DFT results

With r2SCAN+D3(BJ), we obtain for Te₂AsPSe (C2/m, #12) a mean electron mass of 0.12 m_e.